Computed values

Crystal, Space group, Functional, Result
La2Pd3Ag6, P-62m, r²SCAN, dNN(Pd–Ag) 2.66 Å; dNN(La–Pd) 3.19 Å
CuInTeS, R3m, r2SCAN+rVV10, dNN(Cu–S) 2.30 Å; dNN(Cu–Te) 2.52 Å; dNN(In–S) 2.61 Å